Within LDA, Zr₆H₇ [R3m, rhombohedral] is found to have a volumetric mass density of 5.96 g/cm³ and a density of states at the Fermi energy of 0.96 per eV per atom.